compound  symmetry  case  method  remark  result
La3NbO4Se2F2  Pnma  V_F center, 4c (0.06, 0.25, 0.83)  r2SCAN with HSE06 band edges  further charges may be stable; By its imaginary polar vibration the perfect crystal would distort at 0 K, and these numbers are for the undistorted form  ZPL position for hole capture by a center of charge 0 2.14 eV; lattice relaxation energy for hole capture by the 0 charge state 0.66 eV; average phonon energy ⟨ħω⟩ for hole trapping at a defect of charge 0 67 meV; lower-bound Huang-Rhys factor for capture of a hole by the defect with charge 0 9.9; classical NMP hole-capture barrier (initial charge state 0) 0.83 eV; vertical emission energy for radiative hole capture by the 0 state 1.48 eV
MnCo2  Cmmm  -  r2SCAN  -  Mn 3d PDOS at EF (states/eV/Mn atom) 0.18; Co 3d PDOS at EF (states/eV/Co atom) 0.19